Formula & Functional & Remark & Result \\
\hline
glassy SbTe (atomic ratio Sb:Te = 15:85) & r2SCAN+rVV10 & a learned potential made the glass; this method failed its lab check; its conductivities tend to be low & thermal conductivity (Allen-Feldman, 600 K) 0.151 W m⁻¹ K⁻¹ \\
glassy Sn–In–O (22.1 at.% Sn, 13.5 at.% In and 64.4 at.% O) & r2SCAN+rVV10 & a learned potential made the glass; this method failed its lab check; its conductivities tend to be low & thermal conductivity (Allen-Feldman, 600 K) 0.930 W m⁻¹ K⁻¹ \\
glassy In–Sn–Ga–O (29.8 at.% In, 6.6 at.% Sn, 2.3 at.% Ga and 61.3 at.% O) & r2SCAN+rVV10 & a learned potential made the glass; this method failed its lab check; its conductivities tend to be low & thermal conductivity (Allen-Feldman, 600 K) 0.903 W m⁻¹ K⁻¹ \\
glassy Zn–In–Zr–Ga–O (19.6 at.% Zn, 11.1 at.% In, 6.4 at.% Zr, 5.5 at.% Ga and 57.4 at.% O) & r2SCAN+rVV10 & a learned potential made the glass; this method failed its lab check; its conductivities tend to be low & thermal conductivity (Allen-Feldman, 100 K) 0.466 W m⁻¹ K⁻¹; thermal conductivity (Allen-Feldman, 150 K) 0.614 W m⁻¹ K⁻¹; thermal conductivity (Allen-Feldman, 200 K) 0.714 W m⁻¹ K⁻¹; thermal conductivity (Allen-Feldman, 250 K) 0.782 W m⁻¹ K⁻¹; thermal conductivity (Allen-Feldman, 400 K) 0.885 W m⁻¹ K⁻¹; thermal conductivity (Allen-Feldman, 500 K) 0.915 W m⁻¹ K⁻¹ \\